Simulation summary

WO3 in Pbcn by r2SCAN meta-GGA => spin-orbit-corrected cohesive energy E$_{coh}$ 6.33 eV atom⁻¹ [expt.: WO3 (P21/c): cohesive energy = 2439.8 kJ/mol (standard enthalpy of atomisation at 298 K)]
TaFePt6 in P4/mmm by r2SCAN meta-GGA => spin-orbit-corrected cohesive energy E$_{coh}$ 5.91 eV atom⁻¹
KTaF6 in P42/mcm by r2SCAN meta-GGA => spin-orbit-corrected cohesive energy E$_{coh}$ 5.22 eV atom⁻¹
orthorhombic Al$_{2}$W$_{3}$O$_{12}$ by r2SCAN meta-GGA => spin-orbit-corrected cohesive energy E$_{coh}$ 6.35 eV atom⁻¹